First-principles data

orthorhombic TiLa3O4Cl5 in Pnma
functional: r2SCAN meta-GGA
energy spacing of the two uppermost valence bands: 0.00 eV

monoclinic AlGa5Cs4 in C2
functional: r2SCAN meta-GGA
energy spacing of the two uppermost valence bands: 0.48 eV